Computed values

| Compound | Space group | Theory | PDOS(EF) of niobium 4d orbitals per eV per atom of Nb | PDOS(EF) of rhodium 4d orbitals per eV per atom of Rh | PDOS(EF) of silicon 3p orbitals per eV per atom of Si |
|---|---|---|---|---|---|
| NbRh5Si | P4/mmm | r2SCAN | 0.30 | 0.62 | 0.14 |